First-principles data

compound; space group; case; theory; remark; substitution energy [eV]
NiSb2; Pnnm; Pb substituting for Sb, 1 in 16; PET-OMAD-S (machine-learned potential); -; 0.44
Bi2Sb2SeTe5; -; Sn substitutional on Sb (next to 1 Se and 5 Te) in a sheet, on 1 of 4 sublattice sites; PET-OMat-S (machine-learned potential); -; -0.12
Sn2CGe; P-4m2; Sb substitutional on Ge, on 1 of 8 sublattice sites; DFT-PBE; -; 0.45
SiO2; P1; Ge substitutional on Si (site 2 of 4), on 1 of 8 sublattice sites; DFT (LDA); doubtful: it includes the strain energy of another functional's geometry; 3.53
TiHfO4; Cm; Nb substitutional on Ti (6-fold site), on 1 of 8 sublattice sites; DFT-PBE; -; 1.38
Al2Rh; Fm-3m; Ni substitutional on Al, on 1 of 16 sublattice sites; DFT-r2SCAN; doubtful; 1.54
rhombohedral Al4C3; R-3m; Mg substituting for Al (site 1 of 2), 1 in 16; revPBE; doubtful: it includes the strain energy of another functional's geometry; 2.33
LaB6; Pm-3m; Hf substituting for La, 1 in 4; SCAN; doubtful: it includes the strain energy of another functional's geometry; 4.45